At the PET-OMat-S (machine-learned potential) level, NiAgIn (F-43m) shows a conventional cell volume of 227.0 Å³ and a number of formula units Z of 4.
At the PET-OMAD-S (machine-learned potential) level, Ba$_2$Ag$_2$Zn$_4$GaPb (C2) shows a conventional cell volume (Z = 2) of 463.6 Å³ and a volume per atom of 23.18 Å³.
According to HSE06, V6CrOsRu4 (Immm) has a conventional cell volume (24 atoms) of 310.5 Å³ and a volume per atom of 12.94 Å³.
At the revTPSS level, hercynite (iron aluminate) shows a conventional cell volume (Z = 8) of 543.8 Å³.
According to PBEsol, Fe$_4$HfMnO$_8$ (F$\bar{4}$3m) (remark: not the ground state) has a conventional cell volume (56 atoms) of 613.3 Å³.
At the r2SCAN level, Cu2Ga2Se3Te (C2) shows a conventional cell volume (16 atoms) of 370.1 Å³.
According to r2SCAN, Tm$_2$O$_2$Te (I4/mmm) has a conventional cell volume of 181.8 Å³, a number of atoms in the cell of 10 and a volume per atom of 18.18 Å³.
At the r2SCAN level, Co$_2$SnPb$_3$ (Fmm2) shows a conventional cell volume (24 atoms) of 480.4 Å³.
At the r2SCAN+U level, Mn$_2$TiO$_6$ (P4$_2$/mnm) shows a conventional cell volume (18 atoms) of 173.9 Å³ and a volume per atom of 9.660 Å³.
According to r2SCAN+D3(BJ), Ca6MgCd3In2 (I4mm) has a conventional cell volume of 664.7 Å³ and a number of formula units Z of 2.
According to MACE-MPA-0 (machine-learned potential), SmLaSb2Te2 (P4mm) has a conventional cell volume of 183.8 Å³, a number of atoms in the cell of 6 and a volume per atom of 30.64 Å³.
According to PBEsol, Co$_3$Si (P6$_3$/mmc) has a conventional cell volume of 82.35 Å³, a number of atoms in the cell of 8 and a volume per atom of 10.29 Å³.
According to SevenNet-0 (machine-learned potential), face-centered cubic gold has a conventional cell volume (4 atoms) of 72.58 Å³.
According to LAK, MnP-type platinum silicide has a conventional cell volume of 123.5 Å³ and a number of formula units Z of 4.
According to r2SCAN+rVV10, LiSrBi (Pnma) has a conventional cell volume (Z = 4) of 342.6 Å³.
At the BEEF-vdW level, Y2ZrC2N (C2/m) shows a conventional cell volume (Z = 4) of 353.3 Å³ and a volume per atom of 14.72 Å³.
At the r2SCAN level, Sc$_5$SiTe$_5$ (Cm) shows a conventional cell volume of 584.1 Å³ and a number of formula units Z of 2.
According to r2SCAN, Cu$_4$MnTe$_4$ (I$\bar{4}$2m) has a conventional cell volume (Z = 2) of 419.8 Å³.
According to r2SCAN+rVV10, Li$_6$MgGa$_2$ (P$\bar{3}$m1) has a conventional cell volume (9 atoms) of 146.1 Å³ and a volume per atom of 16.23 Å³.
According to r2SCAN, Cu$_2$Co$_2$Pd$_{12}$S$_7$ (P$\bar{4}$3m) has a conventional cell volume (46 atoms) of 698.7 Å³.
According to LDA, Mg2SnGeO6 (R3) has a conventional cell volume (hexagonal axes, 30 atoms) of 305.9 Å³.
At the PBEsol level, RuCoSi$_4$ (R$\bar{3}$m) shows a conventional cell volume (hexagonal axes, Z = 3) of 245.0 Å³.
At the PBEsol level, PtSbTe (Pmn2$_1$) shows a conventional cell volume (Z = 2) of 147.1 Å³.
According to r2SCAN, TiNb$_2$ (I4/mmm) has a conventional cell volume of 106.1 Å³, a number of atoms in the cell of 6 and a volume per atom of 17.68 Å³.